Computed values

Fe5Pt in Cmmm, No. 65
functional: PBEsol+SOC
electronic density of states near the Fermi level (within about 0.2 eV): 0.684 states/eV per atom
largest on-site spin moment: 2.623 Bohr magnetons
highest atom-resolved orbital moment m_L in absolute value: 0.093 Bohr magnetons

Au4In2Sn in R-3m, No. 166
functional: DFT-r2SCAN
electronic density of states near the Fermi level (within about 0.2 eV): 0.290 states/eV per atom

AgTaSe3 in Cmcm, No. 63
functional: MVS
electronic density of states near the Fermi level (within about 0.2 eV): 0.022 states/eV per atom

Pb2RuTaO6 in P4/mmm, at 5 GPa
functional: DFT-r2SCAN
electronic density of states near the Fermi level (within about 0.2 eV): 0.210 states/eV per atom
degree of spin polarisation around E_F: -92.84 %
largest on-site spin moment: 0.771 Bohr magnetons

Zr3PtN in Cmcm, (110) surface, 12.8 Å film
functional: DFT-HSE06
electronic density of states near the Fermi level (within about 0.2 eV): 0.493 states/eV per atom

SrMg2PtGa, (100) film, about 9 Å thick
functional: AM05
electronic density of states near the Fermi level (within about 0.2 eV): 0.523 states/eV per atom

ZrV3B4 in Pmm2, No. 25
functional: GAM
electronic density of states near the Fermi level (within about 0.2 eV): 0.319 states/eV per atom

MnCr2SiSe6 in R3, No. 146, (0001) biaxial strain, ε = -1%
functional: DFT-PBEsol
electronic density of states near the Fermi level (within about 0.2 eV): 0.431 states/eV per atom
degree of spin polarisation around E_F: 42.72 %
largest on-site spin moment: 3.444 Bohr magnetons
strain energy E_s: 1.561 meV per atom
average in-plane stress (tensile positive): -1.307 GPa

MgTiAuPt in F-43m
functional: OFR2
electronic density of states near the Fermi level (within about 0.2 eV): 0.724 states/eV per atom
⟨v_F⟩: 4.385 10⁵ m/s

PbZnSbF in P4/nmm, No. 129
functional: DFT-PBEsol
electronic density of states near the Fermi level (within about 0.2 eV): 0.178 states/eV per atom

Ba3Mg3In2Ga in P-62m, No. 189, (11-20) biaxial strain, ε = +3%
functional: r2SCAN+SOC
electronic density of states near the Fermi level (within about 0.2 eV): 0.845 states/eV per atom
average in-plane stress (tensile positive): 1.252 GPa

CdZn2STe2 in C222, No. 21, (001) biaxial strain, ε = -2%
functional: MS-B86bl
electronic density of states near the Fermi level (within about 0.2 eV): 0.008 states/eV per atom

Mo4GeC2As in P-6m2, No. 187
functional: DFT-HSE06
electronic density of states near the Fermi level (within about 0.2 eV): 0.454 states/eV per atom

MgSc2Pd3 in P4/mmm, No. 123
functional: DFT-r2SCAN
electronic density of states near the Fermi level (within about 0.2 eV): 0.504 states/eV per atom
directionally averaged bare plasma frequency: 6.070 eV
basal-plane Drude plasma energy ħω_p: 5.842 eV
intraband plasma energy for polarisation parallel to the c axis: 6.502 eV
⟨ρλ⟩ (orientational average): 9.413 10⁻¹⁶ Ω m²
ρλ perpendicular to the c-axis: 10.42 10⁻¹⁶ Ω m²

Ca2CoRh3 in R-3m
functional: DFT-PBEsol
electronic density of states near the Fermi level (within about 0.2 eV): 1.063 states/eV per atom
degree of spin polarisation around E_F: -35.90 %
largest on-site spin moment: 1.335 Bohr magnetons

Ti2Nb in I4/mmm, (001) surface, 17.5 Å film
functional: r2SCAN+SOC
electronic density of states near the Fermi level (within about 0.2 eV): 1.689 states/eV per atom

Hf3Co2Ga3 in P-62m, No. 189, with the lattice vectors of Ti3Co2Ga3
functional: DFT-r2SCAN
electronic density of states near the Fermi level (within about 0.2 eV): 0.383 states/eV per atom

BaSrPt2Pb6 in Amm2, No. 38
functional: DFT-HSE06
electronic density of states near the Fermi level (within about 0.2 eV): 0.374 states/eV per atom

TiCr2 in Fd-3m, +3.38% shear strain between [001] and [110]
functional: DFT-HSE06
electronic density of states near the Fermi level (within about 0.2 eV): 0.337 states/eV per atom
strain energy E_s: 4.428 meV per atom
tangential stress: 3.290 GPa

VWZr2C4 in R-3m
functional: WC
electronic density of states near the Fermi level (within about 0.2 eV): 0.395 states/eV per atom

CdY2Cu2 in P4/mbm, on the lattice of MgY2Cu2
functional: vdW-DF2
electronic density of states near the Fermi level (within about 0.2 eV): 0.990 states/eV per atom

Nb6GaBi in Pm-3, No. 200
functional: WC
remark: doubtful: the average over energy may be far from the value at the Fermi level itself, and can even change the other way
electronic density of states near the Fermi level (within about 0.2 eV): 1.419 states/eV per atom

CdSnGePAs in P1, No. 1
functional: DFT (LDA)
electronic density of states near the Fermi level (within about 0.2 eV): 0.094 states/eV per atom
Voigt–Reuss–Hill shear modulus: 28.59 GPa
isotropic Young's modulus in the Voigt–Reuss–Hill (VRH) scheme: 74.42 GPa
Poisson's ratio from the Hill-averaged bulk and shear moduli: 0.302
speed of sound (longitudinal, polycrystalline): 4.121 km s⁻¹
transverse elastic wave velocity in the polycrystal: 2.196 km s⁻¹

MoAs2 in C2/m, No. 12, (001) biaxial strain, ε = +3.6%
functional: DFT-r2SCAN
electronic density of states near the Fermi level (within about 0.2 eV): 0.452 states/eV per atom
strain energy E_s: 34.55 meV per atom
average in-plane stress (tensile positive): 8.398 GPa

Ag6Ga in C2/m, No. 12
functional: r2SCAN+SOC
electronic density of states near the Fermi level (within about 0.2 eV): 0.269 states/eV per atom

hcp Pd
functional: DFT-PBEsol
electronic density of states near the Fermi level (within about 0.2 eV): 2.378 states/eV per atom
⟨v_F⟩: 2.504 10⁵ m/s
total energy with respect to the body-centered cubic phase: -18.92 meV per atom

Zr3N2 in R-3m, No. 166, ε_[1-100] = -1.2%, uniaxial
functional: DFT (LDA)
electronic density of states near the Fermi level (within about 0.2 eV): 0.502 states/eV per atom

HfTi2Al4 in I4/mmm, (101) surface, 8.3 Å film
functional: DFT-HSE06
electronic density of states near the Fermi level (within about 0.2 eV): 0.482 states/eV per atom

La4Au2Ag3 in P-3m1, No. 164, (11-20) surface, 10.2 Å thick film
functional: r2SCAN+SOC
electronic density of states near the Fermi level (within about 0.2 eV): 0.924 states/eV per atom

MnPd4Cu3Ni in Fmm2, No. 42
functional: DFT (LDA)
electronic density of states near the Fermi level (within about 0.2 eV): 0.635 states/eV per atom
degree of spin polarisation around E_F: -4.43 %
largest on-site spin moment: 3.579 Bohr magnetons

Ir3Co4Ni in P4mm, No. 99, with the lattice vectors of Ir3Co4Pt
functional: DFT-PBEsol
electronic density of states near the Fermi level (within about 0.2 eV): 1.394 states/eV per atom
degree of spin polarisation around E_F: -19.07 %
largest on-site spin moment: 1.742 Bohr magnetons
local orbital moment on the most magnetic species: 0.066 Bohr magnetons

WPt2Ni in I4/mmm, No. 139, (100) surface, 3.8 Å thick film
functional: DFT-HSE06
electronic density of states near the Fermi level (within about 0.2 eV): 0.922 states/eV per atom